According to r2SCAN, Fr2AgSbI6 (Fm-3m, No. 225) has a r2SCAN gap without the coupling of 0.55 eV.
At the r2SCAN level, TbOsB2 (Pnma, No. 62) shows an interband ε2 (3 eV) of 13 and an interband ε2 (5 eV) of 10.
At the r2SCAN level, Sc3AlO6 (Cmc21, No. 36) (T/K = 300) shows a frequency below which heat is carried in 100 nm grains (50%) of 104 cm-1 and a frequency below which heat is carried in 100 nm grains (90%) of 315 cm-1.
According to r2SCAN+rVV10, Cd[B(OH)4]2·2H2O (P2/c, No. 13) has a distance to the next valence band of 0.00 eV.
At the r2SCAN+rVV10 with HSE06 band edges level, the HfSiS–monolayer BiOBr interface (remark: this method failed a lab check: a barrier's change between two contacts, against spectra) shows a hole barrier of 3.151 eV.
According to r2SCAN shifted to the HSE06 gap, PtGeS (Pca21, No. 29) has a calculated onset above band gap of 0.58 eV, an onset of direct absorption at 10 per μm of 2.11 eV, a direct absorption at 589 nm of 9.8 per μm and an efficiency of an ideal solar cell 0.5 μm thick by direct absorption of 15.1 %.
At the r2SCAN+rVV10 level, Na2TeBr6 (R-3, No. 148) shows an energy above hull of 0.0 meV/atom, a cohesive energy of 2.54 eV/atom, a density of 3.94 g/cm³ and a formation energy with spin-orbit coupling of -1.017 eV/atom.
According to r2SCAN, LiNb3Cl8 (Cmce, No. 64) has a formation energy of -1.63 eV per atom.